Crystal  Space group  Method  Result
Al₃Cu₂  R3̄m  DFT (r2SCAN)  minimum Cu–Al interatomic distance 2.56 angstrom
RbAgRu2O8  C2/m  DFT (r2SCAN)  minimum Ru–O interatomic distance 1.73 angstrom; minimum Ag–O interatomic distance 2.18 angstrom; minimum Rb–O interatomic distance 2.89 angstrom